Computed values

1. MnRuAl2 (P4/mmm, tetragonal): DFT (r2SCAN) shear modulus 108 GPa, Young's modulus 261 GPa, Poisson's ratio 0.21, density ρ 6.38 g/cm3, bulk modulus B 150 GPa, A^U 0.30
2. GaAl2C (P3m1): DFT (PBEsol) shear modulus 57 GPa, Young's modulus 146 GPa
3. Ta2Si3As (Cmcm, orthorhombic): DFT (r2SCAN) shear modulus 100 GPa, Young's modulus 252 GPa
4. Au12Ge (Im-3, cubic): DFT (r2SCAN) shear modulus 16.1 GPa, Young's modulus 46.5 GPa, Poisson's ratio 0.44, density ρ 17.4 g/cm3, bulk modulus B 139 GPa, A^U 1.6
5. BaMg6Sn2 (P4/mmm, tetragonal): DFT (r2SCAN) shear modulus 25.6 GPa, Young's modulus 63.3 GPa, Poisson's ratio 0.23, density ρ 3.61 g/cm3, bulk modulus B 39.7 GPa, A^U 0.60
6. MnFe (Pm-3m, cubic): DFT (r2SCAN) shear modulus 76 GPa, Young's modulus 187 GPa
7. Sr5LaZn6 (Cmmm, orthorhombic): DFT (r2SCAN) shear modulus 20.8 GPa, Young's modulus 51.1 GPa, Poisson's ratio 0.23, density ρ 4.67 g/cm3, bulk modulus B 31.3 GPa, A^U 0.11
8. IrAu2Zn8 (Immm, orthorhombic): DFT (r2SCAN) shear modulus 27.8 GPa, Young's modulus 77.6 GPa, Poisson's ratio 0.39, density ρ 11.1 g/cm3, bulk modulus B 121 GPa, A^U 6.8
9. BaSr3Co4O12 (P1, triclinic): r2SCAN+U shear modulus 42.8 GPa, Young's modulus 110 GPa, Poisson's ratio 0.29, density ρ 5.49 g/cm3, bulk modulus B 86.7 GPa, A^U 1.6
10. Cr(N2H5)2(SO4)2 (P-1, triclinic): r2SCAN+rVV10 shear modulus 19.3 GPa, Young's modulus 50.8 GPa, Poisson's ratio 0.31, density ρ 2.42 g/cm3, bulk modulus B 43.8 GPa, A^U 1.8
11. MnRuRh4 (P4/mmm, tetragonal): DFT (r2SCAN) shear modulus 150 GPa, Young's modulus 372 GPa, Poisson's ratio 0.24, density ρ 11.6 g/cm3, bulk modulus B 243 GPa, A^U 0.35
12. (ClO2)RuF6 (P2/c, monoclinic): r2SCAN+rVV10 shear modulus 10.3 GPa, Young's modulus 26.2 GPa, Poisson's ratio 0.27, density ρ 3.45 g/cm3, bulk modulus B 18.2 GPa, A^U 1.3
13. MgNiAl9 (P63/mmc, hexagonal): DFT (r2SCAN) shear modulus 35.6 GPa, Young's modulus 93.0 GPa, Poisson's ratio 0.31, density ρ 2.87 g/cm3, bulk modulus B 79.8 GPa, A^U 0.51
14. rock-salt LaTe: DFT (PBEsol) shear modulus 24 GPa, Young's modulus 63 GPa
15. La5Zn4Sn (P4/mmm): DFT (r2SCAN) shear modulus 24.8 GPa, Young's modulus 63.7 GPa, Poisson's ratio 0.29, density ρ 6.53 g/cm3, bulk modulus B 49.8 GPa, A^U 0.77
16. Ta2CN (P63/mmc): DFT (r2SCAN) shear modulus 206 GPa, Young's modulus 514 GPa
17. cubic pyrochlore AgSbO3: DFT (r2SCAN) shear modulus 74.5 GPa, Young's modulus 192 GPa, Poisson's ratio 0.29, density ρ 6.78 g/cm3, bulk modulus B 149 GPa, A^U 0.09
18. CsPO2S (P-1): r2SCAN+rVV10 shear modulus 7.7 GPa, Young's modulus 20.4 GPa, Poisson's ratio 0.32, density ρ 3.35 g/cm3, bulk modulus B 18.4 GPa, A^U 0.80
19. Ba2Ga2Ge2P (C2/m, monoclinic): DFT (r2SCAN) shear modulus 25.1 GPa, Young's modulus 63.5 GPa, Poisson's ratio 0.27, density ρ 5.48 g/cm3, bulk modulus B 44.4 GPa, A^U 1.4
20. LaNiRh (Imma, orthorhombic): DFT (r2SCAN) shear modulus 32.5 GPa, Young's modulus 89.9 GPa, Poisson's ratio 0.38, density ρ 9.56 g/cm3, bulk modulus B 128 GPa, A^U 0.60
21. MgSnN2 (R-3m): DFT (r2SCAN) shear modulus 131 GPa, Young's modulus 315 GPa
22. Hf6CuGa2 (P-62m, hexagonal): DFT (r2SCAN) shear modulus 71.9 GPa, Young's modulus 182 GPa, Poisson's ratio 0.26, density ρ 12.1 g/cm3, bulk modulus B 128 GPa, A^U 0.15
23. TiTa2S6 (C2/m): r2SCAN+rVV10 shear modulus 26.2 GPa, Young's modulus 66.1 GPa, Poisson's ratio 0.26, density ρ 5.59 g/cm3, bulk modulus B 36.1 GPa, A^U 9.4
24. Rb6BaBi4Hf4O18 (P2/m, monoclinic): DFT (PBEsol) shear modulus 27 GPa, Young's modulus 66 GPa
25. Hf3Rh2PdAl3 (P-62m, hexagonal): DFT (r2SCAN) shear modulus 51.2 GPa, Young's modulus 139 GPa, Poisson's ratio 0.36, density ρ 10.1 g/cm3, bulk modulus B 161 GPa, A^U 4.9
26. LaAl11 (I41/amd, tetragonal): DFT (r2SCAN) shear modulus 28.5 GPa, Young's modulus 76.7 GPa, Poisson's ratio 0.34, density ρ 3.33 g/cm3, bulk modulus B 81.1 GPa, A^U 0.06
27. YScGe2 (Amm2, orthorhombic): DFT (r2SCAN) shear modulus 60.2 GPa, Young's modulus 148 GPa, Poisson's ratio 0.23, density ρ 5.52 g/cm3, bulk modulus B 90.1 GPa, A^U 0.73
28. Rb2TiSi3O9 (P63/m, hexagonal): DFT (r2SCAN) shear modulus 55.6 GPa, Young's modulus 135 GPa, Poisson's ratio 0.22, density ρ 3.60 g/cm3, bulk modulus B 77.7 GPa, A^U 0.16
29. K2MnO4 (Pnma, orthorhombic): r2SCAN+U shear modulus 13.9 GPa, Young's modulus 36.2 GPa, Poisson's ratio 0.31, density ρ 2.86 g/cm3, bulk modulus B 30.7 GPa, A^U 1.1; vs observed: density = 2.8 g/cm³ (296 K)
30. La3In2Al4 (C2/m, monoclinic): DFT (r2SCAN) shear modulus 45.9 GPa, Young's modulus 110 GPa, Poisson's ratio 0.20, density ρ 5.16 g/cm3, bulk modulus B 58.6 GPa, A^U 0.34
31. LaAu (Pnma, orthorhombic): DFT (r2SCAN) shear modulus 18.3 GPa, Young's modulus 50.6 GPa, Poisson's ratio 0.38, density ρ 10.1 g/cm3, bulk modulus B 71.1 GPa, A^U 0.51
32. Li2CuSi2 (I41/amd, tetragonal): DFT (r2SCAN) shear modulus 29 GPa, Young's modulus 76 GPa